strontium sulfite (SrSO3) (space group P21/m) (at T = 300 K) was studied in r2SCAN, where its lattice thermal conductivity within one 100 nm grain (a) equals 2.5 W/(m K), its lattice thermal conductivity within one 100 nm grain (b) equals 2.1 W/(m K) and its lattice thermal conductivity within one 100 nm grain (c) equals 1.7 W/(m K).

Within r2SCAN, alpha-SrGe(PO4)2 (at T = 300 K) is found to have a lattice thermal conductivity within one 100 nm grain (a) of 1.7 W/(m K), a lattice thermal conductivity within one 100 nm grain (b) of 3.7 W/(m K) and a lattice thermal conductivity within one 100 nm grain (c) of 2.2 W/(m K).

PdGaF6 (space group P-1) (at 300 K) was studied in r2SCAN, where its lattice thermal conductivity within one 100 nm grain (a) equals 6.7 W/(m K), its lattice thermal conductivity within one 100 nm grain (b) equals 5.5 W/(m K) and its lattice thermal conductivity within one 100 nm grain (c) equals 8.3 W/(m K).

Ba2MnSi2O7 (space group P-421m) (at 600 K) was studied in r2SCAN+U, where its lattice thermal conductivity within one 100 nm grain (a) equals 1.3 W/(m K), its lattice thermal conductivity within one 100 nm grain (b) equals 1.3 W/(m K) and its lattice thermal conductivity within one 100 nm grain (c) equals 1.0 W/(m K).

A-type praseodymium(III) oxide (space group P-3m1) (at T = 300 K) was studied in r2SCAN, where its lattice thermal conductivity within one 100 nm grain (a) equals 4.0 W/(m K), its lattice thermal conductivity within one 100 nm grain (b) equals 4.0 W/(m K) and its lattice thermal conductivity within one 100 nm grain (c) equals 3.5 W/(m K).

Within r2SCAN, BaTiIrO6 (space group P312) (at T = 300 K) is found to have a lattice thermal conductivity within one 100 nm grain (a) of 3.1 W/(m K), a lattice thermal conductivity within one 100 nm grain (b) of 3.1 W/(m K) and a lattice thermal conductivity within one 100 nm grain (c) of 1.6 W/(m K).

Ruddlesden–Popper Ba3Zr2O7 (at T = 300 K) was studied in r2SCAN, where its lattice thermal conductivity within one 100 nm grain (a) equals 3.2 W/(m K), its lattice thermal conductivity within one 100 nm grain (b) equals 3.2 W/(m K) and its lattice thermal conductivity within one 100 nm grain (c) equals 1.5 W/(m K).

Within r2SCAN+rVV10, KPt2Se3 (space group R-3m) (at 300 K) is found to have a lattice thermal conductivity within one 100 nm grain (a) of 2.8 W/(m K), a lattice thermal conductivity within one 100 nm grain (b) of 2.8 W/(m K) and a lattice thermal conductivity within one 100 nm grain (c) of 0.63 W/(m K).

CsZnBP2O8 (space group P-1) (at 300 K) was studied in r2SCAN, where its lattice thermal conductivity within one 100 nm grain (b) equals 0.82 W/(m K).

Ca2TaN3 (space group Cmc21) (at T = 600 K) was studied in r2SCAN, where its lattice thermal conductivity within one 100 nm grain (a) equals 3.8 W/(m K), its lattice thermal conductivity within one 100 nm grain (b) equals 3.9 W/(m K) and its lattice thermal conductivity within one 100 nm grain (c) equals 6.3 W/(m K).

lithium oxide (Li2O) (space group P42/mnm) (at T = 300 K) was studied in r2SCAN, where its lattice thermal conductivity within one 100 nm grain (a) equals 13 W/(m K), its lattice thermal conductivity within one 100 nm grain (b) equals 13 W/(m K) and its lattice thermal conductivity within one 100 nm grain (c) equals 23 W/(m K).

Within r2SCAN+rVV10, CuGaI3Br (space group P1) (at T = 300 K) is found to have a lattice thermal conductivity within one 100 nm grain (a) of 0.57 W/(m K), a lattice thermal conductivity within one 100 nm grain (b) of 0.50 W/(m K) and a lattice thermal conductivity within one 100 nm grain (c) of 0.80 W/(m K).

Within r2SCAN, La(CN2)F (space group P21/m) (at T = 300 K) is found to have a lattice thermal conductivity within one 100 nm grain (a) of 2.4 W/(m K), a lattice thermal conductivity within one 100 nm grain (b) of 2.8 W/(m K) and a lattice thermal conductivity within one 100 nm grain (c) of 2.4 W/(m K).

Within r2SCAN, Gd3NiAlS7 (space group P63) (at T = 300 K) is found to have a lattice thermal conductivity within one 100 nm grain (a) of 1.0 W/(m K), a lattice thermal conductivity within one 100 nm grain (b) of 1.0 W/(m K) and a lattice thermal conductivity within one 100 nm grain (c) of 1.7 W/(m K).

BaEu2ZnO5 (space group Pnma) (at 300 K) was studied in r2SCAN, where its lattice thermal conductivity within one 100 nm grain (a) equals 1.7 W/(m K), its lattice thermal conductivity within one 100 nm grain (b) equals 2.5 W/(m K) and its lattice thermal conductivity within one 100 nm grain (c) equals 1.6 W/(m K).

Within r2SCAN, LiBaAgGeS4 (space group I-4) (at T = 300 K) is found to have a lattice thermal conductivity within one 100 nm grain (a) of 0.85 W/(m K), a lattice thermal conductivity within one 100 nm grain (b) of 0.85 W/(m K) and a lattice thermal conductivity within one 100 nm grain (c) of 0.71 W/(m K).

Within r2SCAN+U, Na2CaVO(PO4)2 (space group Pnma) (at T = 300 K) is found to have a lattice thermal conductivity within one 100 nm grain (a) of 2.0 W/(m K), a lattice thermal conductivity within one 100 nm grain (b) of 2.5 W/(m K) and a lattice thermal conductivity within one 100 nm grain (c) of 1.8 W/(m K).

Within r2SCAN, BiMgO(PO4) (space group P21/c) (at 300 K) is found to have a lattice thermal conductivity within one 100 nm grain (a) of 1.9 W/(m K), a lattice thermal conductivity within one 100 nm grain (b) of 1.9 W/(m K) and a lattice thermal conductivity within one 100 nm grain (c) of 2.0 W/(m K).

Within r2SCAN, Tb4N2Se3 (space group C2/m) (at T = 300 K) is found to have a lattice thermal conductivity within one 100 nm grain (a) of 2.4 W/(m K), a lattice thermal conductivity within one 100 nm grain (b) of 4.9 W/(m K) and a lattice thermal conductivity within one 100 nm grain (c) of 2.7 W/(m K).

Within r2SCAN+U+rVV10, Cs3Fe2Br9 (space group P63/mmc) (at 300 K) is found to have a lattice thermal conductivity within one 100 nm grain (a) of 0.40 W/(m K), a lattice thermal conductivity within one 100 nm grain (b) of 0.40 W/(m K) and a lattice thermal conductivity within one 100 nm grain (c) of 0.38 W/(m K).

NaNd2OsO6 (space group P21/c) (at T = 600 K) was studied in r2SCAN, where its lattice thermal conductivity within one 100 nm grain (a) equals 1.5 W/(m K), its lattice thermal conductivity within one 100 nm grain (b) equals 1.6 W/(m K) and its lattice thermal conductivity within one 100 nm grain (c) equals 1.3 W/(m K).

Within r2SCAN+rVV10, DySBr (space group Pmmn) (at T = 300 K) is found to have a lattice thermal conductivity within one 100 nm grain (a) of 3.6 W/(m K), a lattice thermal conductivity within one 100 nm grain (b) of 3.6 W/(m K) and a lattice thermal conductivity within one 100 nm grain (c) of 0.42 W/(m K).

Within r2SCAN+rVV10, Mg3In2Se6 (space group R3) (at T = 300 K) is found to have a lattice thermal conductivity within one 100 nm grain (a) of 1.8 W/(m K), a lattice thermal conductivity within one 100 nm grain (b) of 1.8 W/(m K) and a lattice thermal conductivity within one 100 nm grain (c) of 2.0 W/(m K).

CuHg2AlS4 (space group I-4) (at T = 300 K) was studied in r2SCAN, where its lattice thermal conductivity within one 100 nm grain (a) equals 0.66 W/(m K), its lattice thermal conductivity within one 100 nm grain (b) equals 0.66 W/(m K) and its lattice thermal conductivity within one 100 nm grain (c) equals 0.52 W/(m K).